amorphous SiO2/predominantly crystalline HfO2 with an oxide layer of 75% tungsten and 25% lutetium was studied in r2SCAN (remark: a learned potential made the glass), where its shift in threshold voltage equals -0.038 V, its increase in stack thickness equals 3.930 angstrom and its energy difference ΔE per cation relative to the parent oxide crystal equals 0.058 eV.